wolframite-type ScTaO4 (P2/c), Mo substituting for Ta, 1 in 4 by HSE06 (remark: doubtful: it includes the strain energy of another functional's geometry) -> energy of substitution 4.15 eV
M-fergusonite lutetium orthoniobate, Na_Nb center, site fraction 1/4 by PBEsol -> energy of substitution 12.13 eV